Calculated properties

Q: What does r2SCAN give for tetragonal Y5CuAg4 [P4/mmm]?
A: The E_above_hull is 7 meV/atom, the crystal binding energy relative to isolated atoms is 3.90 eV atom⁻¹, the DOS(E_F) is 0.56 per eV per atom, the γ_band is 13.1 mJ/(mol K²) and the mass density is 6.72 g cm⁻³.

Task: estimate the r2SCAN+rVV10 result for rhombohedral Ag3Bi3SnSe8 [R-3m].
Answer: E_above_hull 5 meV/atom, crystal binding energy relative to isolated atoms 3.16 eV atom⁻¹, DOS(E_F) 0.015 per eV per atom, γ_band 0.6 mJ/(mol K²), mass density 7.38 g cm⁻³ and heat of formation with spin-orbit effects included -0.297 eV atom⁻¹

Task: estimate the PET-OMAD-S (machine-learned potential) result for cubic Sc4P3Se [Pm-3m].
Answer: min. optical phonon freq. at Γ (imag. as negative) 118.3 1/cm, average linear CTE at 300 K 12.73 ppm/K, mean Gruneisen parameter ⟨γ⟩ (300 K) 1.755, heat capacity at 300 K under constant pressure 182.40 J/(mol K) and S_298.15 197.92 J/(mol K)

Task: estimate the r2SCAN result for FeNi2Rh5 [I4/mmm].
Answer: E_above_hull 43 meV/atom, crystal binding energy relative to isolated atoms 5.17 eV atom⁻¹, DOS(E_F) 0.95 per eV per atom, γ_band 17.84 mJ/(mol K²) and mass density 11.05 g cm⁻³

Q: What does r2SCAN give for monoclinic Y3FeAg [P21/m]?
A: The E_above_hull is 61 meV/atom, the crystal binding energy relative to isolated atoms is 4.06 eV atom⁻¹, the DOS(E_F) is 0.65 per eV per atom, the γ_band is 7.70 mJ/(mol K²) and the mass density is 5.64 g cm⁻³.

Q: What does PET-OMAD-S (machine-learned potential) give for tetragonal YB2C2 [I4/mcm]?
A: The min. optical phonon freq. at Γ (imag. as negative) is 161.8 1/cm, the average linear CTE at 300 K is 7.568 ppm/K, the mean Gruneisen parameter ⟨γ⟩ (300 K) is 1.487, the heat capacity at 300 K under constant pressure is 73.00 J/(mol K) and the S_298.15 is 62.05 J/(mol K).

Q: What does PBEsol+DMFT give for Ni2InAuSn2 [P-4m2]?
A: The Sommerfeld coefficient is 7.770 mJ/(mol K²).

Q: What does r2SCAN+U give for monoclinic Cr(PO4)F [C2/c]?
A: The vibrational entropy at 50 K is 5.6 J/(mol K), the vibrational entropy at 100 K is 22.4 J/(mol K), the vibrational entropy at 200 K is 66.5 J/(mol K), the vibrational entropy at 298 K is 107.1 J/(mol K), the vibrational entropy at 600 K is 203.0 J/(mol K) and the vibrational entropy at 1000 K is 284.9 J/(mol K).

Q: What does self-consistent phonons (a learned potential corrected by r2SCAN, on DFT's structure as the potential relaxed it when warm) give for monoclinic BaMg3Si4O12 [C2] (temperature: 300)?
A: The vibrational free energy at 300 K from SCPH with an r2SCAN-corrected potential is 67.5 meV/atom, the vibrational entropy at 300 K from SCPH with an r2SCAN-corrected machine-learning potential is 302 J/(mol K), the minimum T with no imaginary phonon modes (SCPH + r²SCAN-corrected MLIP) is 0.0 K and the lattice anharmonicity σ at 300 K (SCPH with an r²SCAN-corrected force field, zero-point effects omitted) is 0.18.

Task: estimate the r2SCAN result for monoclinic Y4Cu5Zn3 [Pm].
Answer: E_above_hull 4 meV/atom, crystal binding energy relative to isolated atoms 3.68 eV atom⁻¹, DOS(E_F) 0.64 per eV per atom, γ_band 18.0 mJ/(mol K²) and mass density 6.58 g cm⁻³

Q: What does PET-MAD, harmonic, on a structure that the potential relaxed and DFT didn't give for orthorhombic Au2TiSi [Pmmn]?
A: The upper-to-lower edge frequency ratio of the lowest phonon band gap (machine-learning potential, 1 if no gap) is 1.04, the zero-point energy from a machine-learned potential is 34.0 meV/atom and the vibrational entropy at 298 K from a machine-learning potential is 144.4 J/(mol K).

Task: estimate the PBEsol+DMFT result for L21 TaCo2Al (-0.5% isotropic strain within the (001) plane).
Answer: Sommerfeld coefficient 19.484 mJ/(mol K²)

Task: estimate the PBEsol+DMFT result for monoclinic CsVS2 [C2/c] (-3% strain applied along the [010] axis).
Answer: Sommerfeld coefficient 29.832 mJ/(mol K²)

Q: What does PET-OMAD-S (machine-learned potential) give for B1 barium selenide (BaSe)?
A: The average linear CTE at 300 K is 15.09 ppm/K, the mean Gruneisen parameter ⟨γ⟩ (300 K) is 1.521, the heat capacity at 300 K under constant pressure is 50.02 J/(mol K) and the S_298.15 is 93.46 J/(mol K).
As measured, it has a standard entropy of 90.8 J/(mol K) (B1, 298.15 K).

Task: estimate the PBEsol+DMFT result for the (100) surface plane of orthorhombic BaCoSi2 [Pmmn] (thickness t = 3.9 Å).
Answer: Sommerfeld coefficient 11.852 mJ/(mol K²)

Task: estimate the PBEsol result for tetragonal SrIr2As2 [I4/mmm].
Answer: min. optical phonon freq. at Γ (imag. as negative) 90.07 1/cm, average linear CTE at 300 K 9.299 ppm/K, mean Gruneisen parameter ⟨γ⟩ (300 K) 1.293, heat capacity at 300 K under constant pressure 121.85 J/(mol K) and S_298.15 201.65 J/(mol K)

Q: What does r2SCAN give for orthorhombic LiNb8O14 [Pbam]?
A: The E_above_hull is 55 meV/atom, the crystal binding energy relative to isolated atoms is 6.65 eV atom⁻¹, the DOS(E_F) is 0.17 per eV per atom, the γ_band is 9.4 mJ/(mol K²) and the mass density is 5.78 g cm⁻³.

Q: What does r2SCAN+U+rVV10 give for CdI2-type VI2 [P-3m1]?
A: The vibrational entropy at 50 K is 21.0 J/(mol K), the vibrational entropy at 100 K is 53.1 J/(mol K), the vibrational entropy at 200 K is 97.8 J/(mol K), the vibrational entropy at 298 K is 126.0 J/(mol K), the vibrational entropy at 600 K is 177.6 J/(mol K) and the vibrational entropy at 1000 K is 215.4 J/(mol K).
Measurements on it find a standard entropy of 143.1 J/(mol K).

Q: What does PBEsol+DMFT give for tetragonal RhSn2 [I4/mcm] (+1% isotropic strain within the (001) plane)?
A: The Sommerfeld coefficient is 2.847 mJ/(mol K²).

Task: estimate the r2SCAN result for Cr4RuIr [F-43m].
Answer: E_above_hull 192 meV/atom, crystal binding energy relative to isolated atoms 4.45 eV atom⁻¹, DOS(E_F) 0.70 per eV per atom, γ_band 9.96 mJ/(mol K²), mass density 11.47 g cm⁻³ and heat of formation with spin-orbit effects included 0.108 eV atom⁻¹

Q: What does r2SCAN give for MnCo5 [Cmmm]?
A: The E_above_hull is 76 meV/atom, the crystal binding energy relative to isolated atoms is 4.48 eV atom⁻¹, the DOS(E_F) is 0.67 per eV per atom, the γ_band is 9.54 mJ/(mol K²) and the mass density is 8.55 g cm⁻³.

Task: estimate the r2SCAN+rVV10 result for tetragonal Zn3BeTe4 [I-42m].
Answer: vibrational entropy at 50 K 44.0 J/(mol K), vibrational entropy at 100 K 116.0 J/(mol K), vibrational entropy at 200 K 223.2 J/(mol K), vibrational entropy at 298 K 295.2 J/(mol K), vibrational entropy at 600 K 429.6 J/(mol K) and vibrational entropy at 1000 K 530.4 J/(mol K)

Task: estimate the r2SCAN+U result for Zn2FeAl3O8 [R-3m].
Answer: Cv (T = 50 K) 17 J/(mol K), Cv (T = 100 K) 69 J/(mol K), Cv (T = 200 K) 176 J/(mol K), Cv (T = 298 K) 245 J/(mol K), Cv (T = 600 K) 316 J/(mol K) and Cv (T = 1000 K) 337 J/(mol K)

Task: estimate the PBEsol+DMFT result for the (110) surface plane of cubic NaBa2RuO6 [Fm-3m] (thickness t = 11.6 Å).
Answer: Sommerfeld coefficient 31.85 mJ/(mol K²)